Simulation summary

alpha-germanium(II) telluride by hybrid DFT (HSE06) → hole Fermi surface complexity factor (HSE06) 8.5, HSE06 hole effective mass along the lightest direction 0.18 mₑ, mh* in the heaviest direction (HSE06) 0.25 mₑ, minimum same-k energy spacing between the topmost valence band and the next near the valence band maximum in HSE06 1.54 eV, assured HSE06 complexity factor for holes 8.5, assured hole density-of-states effective mass (HSE06) 0.83 mₑ
In3TaSe4 (I-43m) by hybrid DFT (HSE06) → hole Fermi surface complexity factor (HSE06) 5.2, HSE06 hole effective mass along the lightest direction 1.73 mₑ, mh* in the heaviest direction (HSE06) 1.73 mₑ, minimum same-k energy spacing between the topmost valence band and the next near the valence band maximum in HSE06 0.05 eV, assured HSE06 complexity factor for holes 4.2, assured hole density-of-states effective mass (HSE06) 4.29 mₑ